{"compound": "PtNi3", "space_group": "P6_3/mmc", "method": "DFT-PBEsol", "magnetic moment [μB per formula unit]": 2.41}
{"compound": "Nb3Al4O14", "space_group": "P3", "method": "DFT-r2SCAN", "total magnetic moment per formula unit [μB]": 1.00}
{"compound": "AuTi3Sb5", "space_group": "P-42_1m", "method": "r2SCAN+rVV10", "magnetic moment [μB per formula unit]": 0.00}
{"compound": "InAg2Tm", "space_group": "Fm-3m", "method": "DFT-r2SCAN", "remark": "4f moments left out", "total spin moment per formula unit [μB]": 0.00}
{"compound": "Fe4CoPb2", "space_group": "R-3m", "method": "BEEF-vdW", "remark": "another spin order may be lower", "magnetic moment [μB/formula unit]": 10.53}
{"compound": "Ga8Fe4La", "space_group": "I4/mmm", "method": "DFT-r2SCAN", "total magnetic moment [μB/formula unit]": 0.00}
{"compound": "OsCuLi4O6", "space_group": "C2", "method": "r2SCAN+U", "magnetic moment [μB/formula unit]": 0.00}
{"compound": "alpha-SnO", "space_group": "P4/nmm", "method": "optB86b-vdW", "magnetic moment [μB/formula unit]": 0.00}
{"compound": "NiCl3", "space_group": "Fdd2", "method": "DFT-PBE", "total magnetic moment [μB per formula unit]": 0.00}
{"compound": "Cu6YTl8LiF24", "space_group": "Pm-3", "method": "DFT-PBEsol", "net moment per formula unit [μB]": 6.0}
{"compound": "CoKO2", "space_group": "P4/nmm", "method": "r2SCAN+U+rVV10", "remark": "the magnetic order is undecided", "net magnetic moment [μB per formula unit]": 0.00}
{"compound": "PtCo3B2", "space_group": "Fmm2", "method": "SOGGA", "remark": "another spin order may be lower", "total magnetic moment [μB/formula unit]": 3.26}